First-principles data

| Formula | Symmetry | System | Method | Remark | Result |
|---|---|---|---|---|---|
| delafossite LaCuO2 | R-3m | Cd substituting for Cu, 12.5% Cd | WC | - | net spin moment of the cell 1 μB; largest spin moment on one atom 0.351 μB |
| monoclinic ZrSe$_{3}$ | #11 | Co substitutional on Se (site 2 of 3), sublattice concentration 1/24 | r²SCAN | doubtful: the moment doesn't fit the electron count, so bands are partly filled on this k-mesh | net spin moment of the cell 2 μB; largest spin moment on one atom 1.864 μB |
| chalcopyrite CuBS$_{2}$ | - | Pt substitutional on Cu, sublattice concentration 1/8 | r²SCAN | - | net spin moment of the cell 0.999 μB; largest spin moment on one atom 0.418 μB |
| 4H-ZnS | #186 | Zr substitutional on Zn (site 2 of 2), sublattice concentration 1/16 | PBEsol+SOC | doubtful: the moment doesn't fit the electron count, so bands are partly filled on this k-mesh | net spin moment of the cell 1.893 μB; largest spin moment on one atom 1.006 μB; largest orbital moment on one atom, in size 0.068 μB |
| monoclinic AlSBr | #12 | Mg substitutional on Al, sublattice concentration 1/12 | DFT-LDA | - | net spin moment of the cell 0.997 μB; largest spin moment on one atom 0.582 μB |
| hexagonal ordered W$_{0.5}$Mo$_{0.5}$Se$_{2}$ | #187 | neutral interstitial Mo, 24-atom host supercell | r²SCAN | doubtful: the moment doesn't fit the electron count, so bands are partly filled on this k-mesh | net spin moment of the cell 0.873 μB; largest spin moment on one atom 0.486 μB |
| cubic Ba$_{2}$TiSnO$_{6}$ | #225 | neutral Ti-site vacancy, 40-atom host supercell | r²SCAN | - | net spin moment of the cell 4 μB; largest spin moment on one atom 0.377 μB |
| tetragonal NbOBr$_{3}$ | #113 | neutral Br-site vacancy (1-fold site), 40-atom host supercell | r2SCAN+rVV10 | - | net spin moment of the cell 1 μB; largest spin moment on one atom 0.247 μB |
| rhombohedral ordered Ga$_{0.2}$Al$_{0.8}$P$_{0.4}$As$_{0.6}$ | #160 | Cd substitutional on Ga, sublattice concentration 1/4 | r²SCAN | doubtful: the moment doesn't fit the electron count, so bands are partly filled on this k-mesh | net spin moment of the cell 0.556 μB; largest spin moment on one atom 0.093 μB |
| rhombohedral ordered In$_{0.5}$Ga$_{0.5}$S$_{0.5}$Se$_{0.5}$ | #160 | Ge substitutional on Ga (next to 1 In and 3 Se), sublattice concentration 1/8 | r2SCAN+D3(BJ)-ATM | doubtful: the moment doesn't fit the electron count, so bands are partly filled on this k-mesh | net spin moment of the cell 0.703 μB; largest spin moment on one atom 0.105 μB |
| rhombohedral La$_{3}$MoO$_{6}$ | #148 | neutral H interstitial defect, 40-atom host supercell | GGA-PBEsol | not the ground state; doubtful: two programs disagree under PBEsol | net spin moment of the cell 11 μB |
| triclinic CsP$_{2}$H$_{3}$O$_{6}$ | #2 | S substitutional on P (site 2 of 2), sublattice concentration 1/4 | HLE17 | - | net spin moment of the cell 1 μB; largest spin moment on one atom 0.186 μB |
| AgSe2O5 | P-1 | neutral Se vacancy (site 2 of 2), 32-atom cell | optB88-vdW+U | - | net spin moment of the cell 0.045 μB; largest spin moment on one atom 0.310 μB |
| cubic Rb$_{2}$PtH$_{6}$ | #225 | Sr substitutional on Rb, sublattice concentration 1/16 | MS-B86bl | doubtful: the moment doesn't fit the electron count, so bands are partly filled on this k-mesh | net spin moment of the cell 0.777 μB; largest spin moment on one atom 0.024 μB |
| orthorhombic Y$_{3}$SbO$_{7}$ | #63 | Ir substitutional on Sb, sublattice concentration 1/4 | EV93 | - | net spin moment of the cell 1.998 μB; largest spin moment on one atom 1.240 μB |
| rhombohedral KICl$_{2}$ | #166 | Se substitutional on I, sublattice concentration 1/7 | r²SCAN | - | net spin moment of the cell 1 μB; largest spin moment on one atom 0.532 μB |
| tetragonal SrMg$_{2}$H$_{6}$ | #123 | neutral H-site vacancy (site 1 of 3), 72-atom host supercell | N12 | - | net spin moment of the cell 1 μB; largest spin moment on one atom 0.035 μB |
| orthorhombic ZnCrAlS$_{4}$ | #74 | Pb substitutional on Al, sublattice concentration 1/4 | PBEsol+SOC | doubtful: the moment doesn't fit the electron count, so bands are partly filled on this k-mesh | net spin moment of the cell 11.11 μB; largest spin moment on one atom 2.772 μB; largest orbital moment on one atom, in size 0.025 μB |
| In3AlP2Sb2 | Cmm2 | neutral P interstitial, 32-atom cell | EV93 | - | net spin moment of the cell 1 μB; largest spin moment on one atom 0.164 μB |
| orthorhombic Li$_{2}$FeBr$_{4}$ | #65 | neutral Li-site vacancy, 28-atom host supercell | optPBE-vdW | - | net spin moment of the cell 17 μB; largest spin moment on one atom 3.559 μB |
| orthorhombic Al$_{3}$BP$_{3}$As | #25 | Sn substitutional on P (next to 2 Al and 2 B), sublattice concentration 1/12 | r2SCAN+D3(BJ)-ATM | - | net spin moment of the cell 1 μB; largest spin moment on one atom 0.090 μB |
| PrC3O6H3 | R3m | neutral F interstitial, 26-atom cell | GGA-PBEsol | - | net spin moment of the cell 3 μB; largest spin moment on one atom 1.530 μB |
| Rb2OsF2Br4 | C2/m | V substituting for Os, 1 in 4 | LDA+U | - | net spin moment of the cell 7 μB; largest spin moment on one atom 1.405 μB |
| BeTe | F-43m | Pd substituting for Be, 1 in 27 | PBEsol+SOC | doubtful: the moment doesn't fit the electron count, so bands are partly filled on this k-mesh | net spin moment of the cell 0.629 μB; largest spin moment on one atom 0.151 μB; largest orbital moment on one atom, in size 0.058 μB |